{"compound": "tetragonal Au₂Be", "space_group": "I4/mmm", "method": "DFT-r2SCAN", "cell volume V (Z = 2) [Å³]": 86.04}
{"compound": "gamma′-Ni₃Al", "space_group": "Pm3̄m", "method": "rVV10", "cell volume V (4 atoms) [Å³]": 46.00}
{"compound": "monoclinic Ta₉Sn₂Pb", "space_group": "C2/m", "method": "DFT-r2SCAN", "cell volume V (Z = 2) [Å³]": 448.9}
{"compound": "Y6MgNi2", "space_group": "Immm", "method": "DFT-r2SCAN", "cell volume V (Z = 4) [Å³]": 933.1}
{"compound": "In2SrF4", "space_group": "I4/mmm", "method": "DFT (LDA)", "cell volume V (14 atoms) [Å³]": 238.2}
{"compound": "tetragonal Ti₂VO₆", "space_group": "P4₂/mnm", "method": "DFT-HSE06", "cell volume V [Å³]": 181.6, "number of formula units Z": 2}
{"compound": "monoclinic InCrO₄F", "space_group": "C2/m", "method": "DFT-r2SCAN", "cell volume V [Å³]": 436.5, "number of atoms in the cell": 28}
{"compound": "Pb2CdSnSe4", "space_group": "P3m1", "method": "DFT-r2SCAN", "cell volume V [Å³]": 284.8, "number of atoms in the cell": 8}
{"compound": "Mn2ScO6", "space_group": "P-31m", "method": "r2SCAN+U", "cell volume V (Z = 1) [Å³]": 92.43, "volume per atom [Å³]": 10.27}
{"compound": "Zn6Se5S", "space_group": "P31m", "method": "PET-OMat-S (machine-learned potential)", "cell volume V [Å³]": 276.4, "number of formula units Z": 1, "volume per atom [Å³]": 23.04}
{"compound": "hexagonal Pd₃Cu₃Sn₂", "space_group": "P6̄m2", "method": "DFT-r2SCAN", "cell volume V (8 atoms) [Å³]": 121.3, "volume per atom [Å³]": 15.16}
{"compound": "rhombohedral La₅Zr₃N₈", "space_group": "R3̄m", "method": "DFT-r2SCAN", "cell volume V (hexagonal axes, Z = 3) [Å³]": 746.9}
{"compound": "tetragonal FrLiHgS₂", "space_group": "I4̄m2", "method": "DFT-r2SCAN", "cell volume V (Z = 2) [Å³]": 267.4}
{"compound": "orthorhombic CuAl₃Ga₂O₈", "space_group": "Imm2", "method": "MACE-MPA-0 (machine-learned potential)", "cell volume V (Z = 2) [Å³]": 280.7}
{"compound": "trigonal Mg₅ZnO₆", "space_group": "P3̄m1", "method": "DFT-PBEsol", "cell volume V [Å³]": 112.8, "number of formula units Z": 1, "volume per atom [Å³]": 9.400}
{"compound": "Heusler ScCu₂Al", "method": "r2SCAN+rVV10", "cell volume V [Å³]": 231.5, "number of formula units Z": 4, "volume per atom [Å³]": 14.47}